DFT results

* BaSrMgAs$_2$ (Cmc2$_1$), temperature: 300, mass of: Sr, mass: 40.1: Boltzmann equation in r2SCAN+rVV10, with Sr's mass set to 40.1 share of the lattice thermal conductivity that is tunnelling between modes at 300 K by the Boltzmann equation in r2SCAN, with one element's mass changed 3.05 %, share of the heat-carrying phonons' scattering that is by four-phonon collisions at 300 K by the Boltzmann equation in r2SCAN, with one element's mass changed 5.1 %, free path beyond which half of the heat is carried at 300 K by the Boltzmann equation in r2SCAN, with one element's mass changed 30.5 nm, lattice thermal conductivity along a at 300 K by the Boltzmann equation in r2SCAN, with one element's mass changed 3.41 W/(m K), lattice thermal conductivity along b at 300 K by the Boltzmann equation in r2SCAN, with one element's mass changed 1.80 W/(m K), lattice thermal conductivity along c at 300 K by the Boltzmann equation in r2SCAN, with one element's mass changed 2.41 W/(m K)
* orthorhombic perovskite LaCrO₃(100) with a tetragonal CuAlSe₂(110) overlayer: r2SCAN+rVV10 work of separation 1.54 J/m², shortest distance across 1.77 Å, interface dipole 1.31 eV
* Pt$_2$TeSe$_3$ (C2/m): r2SCAN + SOC (remark: The undoped crystal's own electrons and holes change the coefficient by 10 μV/K or more up to 10²⁰ per cm³ at 300 K, up to 10²⁰ at 600 K and up to 10²¹ at 900 K, and the second set's often at heavier doping and lower temperature too. Those values, of which some even have their sign reversed, hang on the gap, and on giving electrons and holes the same relaxation time. r2SCAN usually makes a gap too narrow. HSE06 gives these bands a gap of 0.30 eV) undoped conductivity over relaxation time (300 K) 0.82 ×10¹⁸ per Ω m s, undoped conductivity over relaxation time (600 K) 4.4 ×10¹⁸ per Ω m s, undoped conductivity over relaxation time (900 K) 9.7 ×10¹⁸ per Ω m s
* La$_{12}$Mn$_3$Al$_4$Se$_{28}$ (P1): r2SCAN+rVV10 magnetic moment 0.06 μB/atom
* Lu$_2$NiSn$_6$ (Cmmm): r²SCAN mean Bader charge (Lu) 1.49 e, mean Bader charge (Ni) -0.53 e, mean Bader charge (Sn) -0.41 e
* Ca$_2$PdIn$_3$ (Pmm2): r²SCAN states at the Fermi level 0.40 per eV per atom
* Pnma Sb2S3(100) on Fd-3m Ge(110): r2SCAN+rVV10 work of separation 0.787 J/m², shortest distance across 2.27 Å, interface dipole -0.330 eV
* Ba$_2$Mg$_2$As$_3$ (C2/m): r2SCAN+rVV10 shifted to the HSE06 gap refractive index at 589 nm (along b) 3.11, refractive index at 589 nm (at 24° from c) 3.38, refractive index at 589 nm (at 12° from a) 3.42
* Ba$_2$P$_3$ (P2$_1$/c): r2SCAN+rVV10 electrons per atom (filled shells, Ba 5p) 6.0, band centre from the valence band top (filled shells, Ba 5p) -13.27 eV, electrons per atom (filled shells, P 3p) 4.1, band centre from the valence band top (filled shells, P 3p) -2.50 eV
* CaMgIr$_4$ (F$\bar{4}$3m): r²SCAN colour CIELAB (L*) 86, colour CIELAB (a*) 5, colour CIELAB (b*) -5, colour CIELAB (C*) 8
* Mg2TiTaN4 (P2/m): r²SCAN width of hyperbolic range 0.34 eV, mean interband ε2 from 800 to 2500 nm 0.46
* BaBi$_2$Se$_4$ (Cmcm): r2SCAN+rVV10 shifted to the HSE06 gap computed onset above band gap 0.26 eV, onset of direct absorption at 10 per μm 2.04 eV, direct absorption at 589 nm 11 per μm, efficiency of an ideal solar cell 0.5 μm thick by direct absorption 26.3 %